First-principles data

* CsBiTe2 in R3m: PET-MAD-S 1.6 (machine-learned potential) volume of the unit cell (hexagonal axes, Z = 3) 496.3 Å³
* VRu3 in Cmcm: PBEsol unit cell volume 211.8 Å³, number of formula units Z 4
* Sr2AsI in R-3m: HSE06 unit cell volume (hexagonal axes) 436.6 Å³, number of atoms in the cell 12
* LaGa2 in P6/mmm: r2SCAN+rVV10 unit cell volume 70.86 Å³, number of atoms in the cell 3
* Rb4Y3PuTe8 in R-3m: r2SCAN+rVV10 cell volume (hexagonal axes) 1788 Å³, number of atoms in the cell 48
* Ac2SnCl2 in P-3m1: r2SCAN+rVV10 conventional cell volume (Z = 1) 168.2 Å³
* boron subarsenide (B6As): PET-OMat-S+D3(BJ) (machine-learned potential) cell volume V (hexagonal axes) 381.6 Å³, number of atoms in the cell 42
* NaBa2TlI6 in R3: PET-MAD-S 1.6 (machine-learned potential) unit cell volume (hexagonal axes, Z = 3) 1462 Å³
* LiMoF4 in P2_1/c: r2SCAN+U volume of the conventional unit cell 144.1 Å³, number of formula units Z 2
* ordered ZrS0.75SeTe0.25 in Cm: PBE+D3(BJ) unit cell volume 576.5 Å³, number of atoms in the cell 24
* CdHgTe2 in Pmn2_1: PBEsol volume of the unit cell 275.7 Å³, number of formula units Z 2
* NdZnSbO in P4/nmm: r2SCAN volume of the conventional unit cell (Z = 2) 166.5 Å³, volume per atom 20.81 Å³
* RhCuZn6 in Pmm2: r2SCAN volume of the conventional unit cell (Z = 1) 106.7 Å³
* Mg3InN3 in P63/mmc: HSE06 conventional cell volume 204.2 Å³, number of formula units Z 2
* α-Ti in P6_3/mmc: PBE volume of the conventional unit cell 34.60 Å³, number of atoms in the cell 2
* ordered GaP0.25As0.75 in Amm2: PBE volume of the unit cell (16 atoms) 372.4 Å³, volume per atom 23.27 Å³